First-principles data

IrSbAs (P21/c) / PBEsol / volume: 19.6 Å³/atom
Nb2Cr4Ga3C3 (C2/c) / r²SCAN / electrons per atom (filled shells, Nb 4d): 4.1 / band centre from the Fermi level (filled shells, Nb 4d): -3.54 eV / electrons per atom (filled shells, Cr 3d): 5.1 / band centre from the Fermi level (filled shells, Cr 3d): -2.77 eV / electrons per atom (filled shells, Ga 4s): 1.0 / band centre from the Fermi level (filled shells, Ga 4s): -7.27 eV
Hg2SrCl6 (C2/m) / r²SCAN+rVV10 / formation energy: -1.45 eV/atom
Sr2NF (Fd-3m), interstitial H / DD-RSH-CAM / transition level above valence band (+1/-1): 2.04 eV / transition level below conduction band (+1/-1): 1.26 eV
Zr2AgNaF11 (P-1) / HSE06 / computed band gap: 3.09 eV
chalcopyrite GaAs0.5P0.5, C substituting for P, at the allowed chemical potentials that minimize its formation energy / r²SCAN with HSE06 band edges / formation energy with Fermi level in mid gap: 1.16 eV
interface between Ag(111) and matlockite-type LaOCl(001) / r²SCAN+rVV10 / spacing: 2.96 Å
Pb2LaNbO6 (I4/m) / HSE06 / computed band gap: 2.57 eV
Nb3CrGa2C2 (P3m1) / r²SCAN / volume: 13.9 Å³/atom
rhombohedral CuAlO2(01-12)/PbZrO3(001) interface / r²SCAN+rVV10 / work of separation: 1.88 J/m² / shortest distance across: 1.92 Å / interface dipole: 1.48 eV
Al4SrO7 (Pmn21) / r²SCAN / distance to the next valence band: 0.00 eV
C16H28N2O16S2 (P-1) / r²SCAN+rVV10 / electron mass (along b): 2.2 m_e
PdGeSeS2 (C2/m), N substituting for Se / r²SCAN+rVV10 with HSE06 band edges / zero phonon line (hole capture at charge -1): 1.34 eV / relaxation energy (hole capture at charge -1): 0.36 eV / mean phonon energy (hole capture at charge -1): 38 meV / lower bound on the Huang Rhys factor (hole capture at charge -1): 9.4 / classical barrier to nonradiative capture (hole capture at charge -1): 0.68 eV / emission peak if radiative (hole capture at charge -1): 0.98 eV
Be3Cu2Pd (10-13) (P-3m1) / r²SCAN / surface energy: 1.96 J/m2
Ca3TlI8 (R-3m) / r²SCAN+rVV10 / states at the Fermi level per eV per atom of its element (Tl 6s): 1.20 / states at the Fermi level per eV per atom of its element (Tl 6p): 0.011 / states at the Fermi level per eV per atom of its element (Ca 3d): 0.054 / states at the Fermi level per eV per atom of its element (I 5p): 0.31
Pt3Ta (Pm-3m) / PBEsol / lowest optical phonon at the zone centre (negative if imaginary): 104.1 cm⁻¹